r2SCAN gives Cu$_{3}$(OH)$_{2}$F$_{4}$ (space group P2$_{1}$/c) an effective density of states in the valence band at 300 K of 1.8e+20 per cm³, a spacing between the uppermost valence band and the next one of like spin of 0.00 eV and an absolute energy difference between the majority- and minority-spin VBMs of 0.07 eV.
r2SCAN+rVV10 gives Fm-3m TiN(100) on P-421m BaS3(001) a shortest nearest-neighbour distance across the interface of 2.60 Å and an interfacial dipole energy of -1.45 eV.
r2SCAN gives Ni$_{2}$SiP (space group P2$_{1}$/c) a width of the energy range where the principal components of Re ε differ in sign of 0.00 eV and a mean interband ε″ (800–2500 nm) of 27.
PBEsol predicts that MoGeSb (space group P4/nmm) has a magnetization M of 0.00 Bohr magnetons per atom.
r2SCAN with HSE06 band edges gives N$_{\mathrm{O}}$ in tetragonal LaNbO$_{4}$ (in the growth that favours it most) (remark: further charges may be stable) a charge-state +3 formation energy (E$_{F}$ at the VB maximum) of -2.60 eV, a charge-state +2 formation energy (E$_{F}$ at the VB maximum) of -1.26 eV, a charge-state +1 formation energy (E$_{F}$ at the VB maximum) of 0.70 eV, a charge-state 0 formation energy (E$_{F}$ at the VB maximum) of 2.55 eV and a charge-state -1 formation energy (E$_{F}$ at the VB maximum) of 4.66 eV.
r2SCAN+rVV10 gives glassy (TiO$_{2}$)$_{0.758}$(Al$_{2}$O$_{3}$)$_{0.242}$ (remark: a learned potential made the glass) a Cahill–Pohl κ$_{min}$ at 300 K of 1.3 W/mK, a Cahill-Pohl minimum thermal conductivity at high temperature of 1.7 W/mK, a v$_{L}$ of 7.18 km s⁻¹ and a transverse elastic wave velocity of 3.85 km s⁻¹.
HSE06 predicts that holes in Er$_{2}$O$_{2}$(CN$_{2}$) (space group P$\bar{3}$m1) has an absolute Seebeck coefficient S(T = 600 K) at doping level N = 1e+18 cm⁻³ of 782 μV/K, an absolute Seebeck coefficient S(T = 600 K) at doping level N = 1e+19 cm⁻³ of 583 μV/K, an absolute Seebeck coefficient S(T = 600 K) at doping level N = 1e+20 cm⁻³ of 385 μV/K and an absolute Seebeck coefficient S(T = 600 K) at doping level N = 1e+21 cm⁻³ of 189 μV/K.
r2SCAN+U+rVV10 predicts that Cs$_{3}$Rb$_{3}$VI$_{8}$ (space group R$\bar{3}$m) has a magnitude of m$_{s}$(V) with SOC of 2.75 μ_B and a net spin magnetic moment including spin–orbit interaction of 3.00 μB per formula unit.
r2SCAN predicts that Ba$_{3}$SrZn$_{2}$W$_{2}$O$_{12}$ (space group R3m) has an α$_{e}$ of 3.84, a binding energy of the electron polaron of 253 meV, an electron polaron effective mass of 4.3 m0 and a mean LO phonon frequency ω$_{LO}$ of 62 meV.
optB88-vdW predicts that cubic perovskite BaBiO$_{3}$ (at 6 GPa) (remark: doubtful: the cells may differ in a second way, such as a distortion that only some of them made, so their differences needn't come from the stated change) has a near-Fermi-level density of states (DOS, window half-width ≈ 0.4 eV) of 0.140 states/eV per atom.
HSE06 predicts that PbH$_{3}$SBr$_{3}$ (space group Cm) has a calculated minimum direct band gap of 3.72 eV, a calculated band gap with SOC of 2.74 eV and a calculated spin-orbit-corrected direct band-gap energy of 2.93 eV.
r2SCAN predicts that Ag3ZnAl2 (space group Pmmn) has a shear modulus μ of 41.1 GPa, an elastic modulus (E) of 109 GPa, a Poisson's ratio σ of 0.32, a density of 7.62 g/cm^3, a bulk modulus −V(∂P/∂V) of 104 GPa and an A^U of 0.27.
r2SCAN gives Ti2Al (space group Pnma) a magnetization M of 0.00 Bohr magnetons per atom.
r2SCAN predicts that a F$_{\mathrm{i}}$-Cd$_{\mathrm{Ga}}$ pair in alpha-GaN (remark: Cd_Ga–F_i can rearrange into a lower defect) has a (0/1−) level relative to the valence band maximum of 0.41 eV and a (1−/2−) level relative to the valence band maximum of 0.77 eV.
r2SCAN with HSE06 band edges predicts that Pr$_{\mathrm{Zn}}$ in ZnTi(BO$_{3}$)$_{2}$ (space group P2$_{1}$/c) (remark: further charges may be stable; 4f levels left out) has a (1+/0) level relative to the valence band maximum of 3.46 eV and a (1+/0) level's depth below the conduction band minimum of 0.92 eV.
HSEsol+SOC predicts that Ta$_{3}$In (space group Pm$\bar{3}$n) (at 6 GPa) has a near-Fermi-level density of states (DOS, window half-width ≈ 0.2 eV) of 1.123 states/eV per atom.
RPBE gives the (001) surface of FeB-type TiSi (space group Pnma) (slab: large) an energy of hydrogen adsorption with the revised Perdew–Burke–Ernzerhof (RPBE) functional of -0.04 eV, an energy of chlorine adsorption with the revised Perdew–Burke–Ernzerhof (RPBE) functional of -1.60 eV and a hydrogen adsorption energy minus chlorine adsorption energy calculated with the RPBE functional of 1.56 eV.
r2SCAN+rVV10 predicts that Mn$_{\mathrm{Cu}}$ (next to 8 Cu and 4 Ni) in NiCu$_{3}$ (space group P4/mmm) (1 in 24) (remark: doubtful: it includes the strain energy of another functional's geometry) has a ΔE$_{sub}$ of -0.47 eV.
r2SCAN gives Ba$_{4}$PdAu (space group P4/mmm) a L* value of 70, an a* of 18, a colour coordinate b* of 35 and a chroma C* of 39.
HSE06 gives CdZnTe$_{2}$(112) [zincblende (110)] deposited on AgGaTe$_{2}$(110), fit 2 (remark: not checked against measurements) a VBM of CdZnTe$_{2}$ relative to AgGaTe$_{2}$ of -0.21 eV and a CBM of CdZnTe$_{2}$ relative to AgGaTe$_{2}$ of 0.26 eV.
r2SCAN gives La$_{3}$AgSn (space group C2/m) a Sn 5s orbital occupancy per atom of 1.4, an occupied Sn 5s band centre relative to E$_{F}$ of -7.14 eV, a Sn 5p orbital occupancy per atom of 2.8 and an occupied Sn 5p band centre relative to E$_{F}$ of -1.86 eV.
r2SCAN gives BaLa$_{2}$F$_{8}$ (space group C2/m) a 1D u$_{rms}$(Ba) at 0 K of 0.040 Å, a 1D u$_{rms}$(La) at 0 K of 0.035 Å and a 1D u$_{rms}$(F) at 0 K of 0.069 Å.
r2SCAN predicts that La$_{2}$Ni$_{3}$P$_{4}$ (space group P$\bar{4}$m2) has a R(450 nm) of 42 %, a R(550 nm) of 43 %, a R(633 nm) of 46 % and a R(650 nm) of 46 %.
r2SCAN+rVV10 predicts that NaYbCl$_{4}$ (space group P2/c) has a DOS effective mass m$_{d}$* of the conduction band of 21 m0, an effective DOS N$_{c}$ (T = 300 K) of 2.3e+21 per cm³, an energy separation to the next conduction band of the same spin of 0.00 eV, a hole effective mass m$_{p}$* of 9.8 m0, a hole density-of-states effective mass of 12 m0 and an effective density of states in the valence band at 300 K of 1.1e+21 per cm³.
HSE06 predicts that Zr$_{3}$AuGa$_{5}$ (space group P$\bar{6}$2m) has a near-Fermi-level density of states (DOS, window half-width ≈ 0.2 eV) of 0.673 states/eV per atom.
r2SCAN+rVV10 gives glassy Ga$_{28}$Te$_{66}$Se$_{6}$ (at.%) (remark: a learned potential made the glass; its conductivities tend to be high) a Cahill–Pohl κ$_{min}$ at 300 K of 0.26 W/mK, a Cahill-Pohl minimum thermal conductivity at high temperature of 0.27 W/mK, a v$_{L}$ of 2.39 km s⁻¹ and a transverse elastic wave velocity of 1.31 km s⁻¹.
r2SCAN+U gives Ba$_{2}$YbUO$_{6}$ (space group P$\bar{1}$) a hull distance of 0.0 meV per atom and a density of 8.01 g/cm^3.
r2SCAN gives alpha-Zr (space group P63/mmc) a ρλ along the worst axis of 16.1 ×10⁻¹⁶ Ω m².
LDA gives VTe2 (space group P-6m2) a magnetization M of 0.30 Bohr magnetons per atom.
r2SCAN+U and HSE06 gives BaCrP2O7 (space group P-1) a strongest IR peak position of 1045 cm⁻¹, an IR intensity of the most intense mode of 1015 km/mol, a summed IR intensity ΣI_IR of 7017 km/mol and a largest ω$_{LO}$ among the polar modes of 1258 cm⁻¹.
r2SCAN+U predicts that Ca$_{2}$MnVO$_{7}$ (space group Cm) has a formation energy per atom of -2.54 eV atom⁻¹.
r2SCAN gives a Ti$_{\mathrm{Al}}$-C$_{\mathrm{N}}$ pair in wurtzite AlN a (1+/0) level relative to the valence band maximum of 0.24 eV and a (0/1−) level relative to the valence band maximum of 4.34 eV.